Simulation summary

formula, symmetry, functional, result
zinc blende ZnSe, F-43m, DFT (PBE), volume of the unit cell 193.9 Å³; number of formula units Z 4; volume per atom 24.24 Å³
TaAu3, Pmmn, DFT (PBEsol), volume of the unit cell (8 atoms) 135.2 Å³